According to r2SCAN+rVV10, NiPt₃Se₈ in No. 166 has an ionisation energy of the monolayer of 5.77 eV, an electron affinity (EA) of a single layer of 4.96 eV, a monolayer thickness excluding van der Waals radii of 2.70 angstrom, a strain ε of the layer when freed from the bulk of -0.3 %, an interlayer spacing in the crystal of 5.69 angstrom and a shortest interlayer contact of 3.67 angstrom.
According to r²SCAN, CrB₄ in No. 71 has an interband ε_2 at 3 eV of 23 and an interband ε_2 at 5 eV of 10.
At the r²SCAN level, ScInF₄ in No. 15 shows a nearest-neighbour bond length d(Sc–F) of 2.00 angstrom and a nearest-neighbour bond length d(In–F) of 2.42 angstrom.
According to r2SCAN+rVV10, Hf₂Hg in No. 139 has a net spin moment of 0.0 μB/atom.
According to r²SCAN, Zr₂MnGa in No. 123 has an absorption cross section per unit volume of a small sphere in water from 400 to 700 nm of 15 μm²/μm³ and an absorption cross section per unit volume of a small sphere in water from 700 to 1350 nm of 4.0 μm²/μm³.
At the r²SCAN level, CoPtGe₄ in No. 166 shows a ħω_p (intraband, unscreened) of 5.02 eV, a lowest principal unscreened plasma frequency of 4.83 eV, a lowest plasmon frequency of 19.16 eV, a solar absorptance α_s (opaque) of 41 %, a visible transmittance T_vis at a film thickness of 10 nm of 24 % and a hyperbolic bandwidth of 0.00 eV.
At the r2SCAN with HSE06 band edges level, Ti on Nb's site in NbO(AsO4) in P4/n (remark: further charges may be stable) shows a full width at half maximum of the emission band at room temperature for electron capture at charge 0 of 0.80 eV.
According to r2SCAN+rVV10, In₃AsSe₃ in No. 8 has a first moment of the normalized indium partial phonon density of states of 122 1/cm, a first moment of the normalized arsenic partial phonon density of states of 178 1/cm and a first moment of the normalized selenium partial phonon density of states of 136 1/cm.
According to r²SCAN, FePd₂Se₂ in No. 72 has a bulk modulus B_0 of 94 GPa.
At the r2SCAN+rVV10 level, CrGeSe₃ in No. 11 shows a ⟨V_Bader⟩(Cr) of 10.7 Å³, a ⟨V_Bader⟩(Ge) of 15.4 Å³ and a ⟨V_Bader⟩(Se) of 27.5 Å³.
According to r2SCAN+rVV10, R-3m PdCoO2(0001) on P42/mnm FeF2(110) (remark: this method failed a lab check: work of separation) has a W_sep of 1.89 J m-2.
According to r2SCAN+rVV10, ordered SnSe₀.₅S₀.₅ in No. 11 has a volume per atom of 26 Å^3/atom.
At the vdW-DF-cx level, TiNbMo₃ in No. 160 shows a density of electronic states g(E) within roughly 0.2 eV on either side of the Fermi level of 0.688 states/eV per atom.
At the r²SCAN level, SrIrAs in P213 shows a nearest-neighbour bond length d(Ir–As) of 2.37 angstrom and a nearest-neighbour bond length d(Sr–Ir) of 3.27 angstrom.
According to r2SCAN+D3(BJ)-ATM, HgMoO₄ in No. 15 (remark: without LO-TO splitting) has a maximum zone-center phonon frequency (no LO-TO splitting) of 931 1/cm.
According to HSE06+D3(BJ), C8O4Te2 in Pca21 has a conduction-band effective mass of 1.99 m₀.
According to r²SCAN, CaZrAs2 in R3m has a Ca 3d contribution to N(E_F) in states per eV per Ca atom of 0.10, a Zr 4d contribution to N(E_F) in states per eV per Zr atom of 0.24, an As 4s contribution to N(E_F) in states per eV per As atom of 0.001 and an As 4p contribution to N(E_F) in states per eV per As atom of 0.15.
According to vdW-DF2, Ag₂CuTaTe₄ in No. 111 has a wavenumber of the lowest-lying optical phonon at the Brillouin zone centre (negative if imaginary) of 28.86 1/cm.
At the r²SCAN level, Sr₂ZnTeO₆ in No. 12 shows an average Bader charge of Sr of 1.64 e, an average Bader charge of Zn of 1.44 e, an average Bader charge of Te of 3.41 e and an average Bader charge of O of -1.35 e.
According to DFT-LDA, VPd₂Pt in No. 123 (-2.4% biaxial strain in (100), no Poisson relaxation) has a net spin moment of 0.3 μB/atom.
At the HSE level, Ti₂Si₃ in No. 194 shows a wavenumber of the lowest-lying optical phonon at the Brillouin zone centre (negative if imaginary) of 118.2 1/cm.
According to r2SCAN+rVV10 shifted to the HSE06 gap, CsLaMnTe₃ in No. 63 has a theoretical absorption onset relative to the band gap of 0.28 eV, a threshold energy for direct absorption of 10 per micrometer of 2.79 eV, an α_direct at λ = 589 nm of 0.00 per μm and an ideal solar conversion efficiency of a 0.5 micron thick PV cell without phonon-assisted absorption of 9.1 %.
According to r²SCAN, SrBiCrTcO₆ in No. 146 has a bulk modulus B_0 of 156 GPa.
According to r²SCAN, Zr₃CuO in No. 63 has a λ_e-ph of 0.73, a percentage of the electron-phonon coupling constant λ from the three lowest branches of 42 %, a critical temperature for superconductivity of 4.4 K, an anisotropic superconducting transition temperature of 4.6 K, a critical temperature T_c estimated with McMillan's equation of 4.8 K and a Tc (Allen-Dynes) of 5.0 K.